h-boron nitride, substitutional Mg impurity at the B site neighboring a substitutional C impurity at the B site; DFT-HSE06; metastable transition level above valence band (0/-1): 5.06 eV; metastable transition level below conduction band (0/-1): 0.49 eV
Sr2MgAl2 (Immm); DFT-r2SCAN; states at the Fermi level per eV per atom of its element (Sr 4d): 0.62; states at the Fermi level per eV per atom of its element (Al 3p): 0.53
Na2InCrO4 (P2/m); r2SCAN+U shifted to the HSE06 gap; onset of direct absorption at 1 per μm: 4.65 eV; computed onset above band gap: 0.40 eV; onset of direct absorption at 10 per μm: 5.05 eV; direct absorption at 589 nm: 0.00 per μm; efficiency of an ideal solar cell 0.5 μm thick by direct absorption: 0.0 %
Bi6NbO12 (R-3); DFT-r2SCAN; magnetic moment: 0.00 μB/atom
ThP2(001) surface (Pnma), outermost layer ThP, subsurface P; DFT-r2SCAN; work function: 4.11 eV
Ba3CdTe2O9 (P-3m1); DFT-r2SCAN; formation energy: -2.06 eV/atom
ScZnGa6 (Cmmm); DFT-r2SCAN; electrons per atom (filled shells, Ga 4p): 2.1; band centre from the Fermi level (filled shells, Ga 4p): -4.01 eV
CaBi2O4 (C2/m); r2SCAN+rVV10; bulk modulus: 56 GPa
Sc3IrB7 (Cmcm); DFT-r2SCAN; elastic constant (C11): 451 GPa; elastic constant (C12): 88.8 GPa; elastic constant (C13): 94.4 GPa; elastic constant (C22): 402 GPa; elastic constant (C23): 89.2 GPa; elastic constant (C33): 478 GPa
FeNi5 (C2/m); DFT-r2SCAN (remark: metallic, and in good metals electrons carry most of the heat); bulk over shear modulus: 2.14; longitudinal sound speed: 6.18 km/s; transverse sound speed: 3.31 km/s; mean sound speed: 3.70 km/s; Debye temperature: 500 K; minimum lattice thermal conductivity: 1.5 W/(m K)
Tl2CeCu2Se4 (C2/m); r2SCAN+rVV10; volume: 24.7 Å³/atom
BaAg2CrS4 (I222); r2SCAN+SOC; spin magnetisation: 0.12 T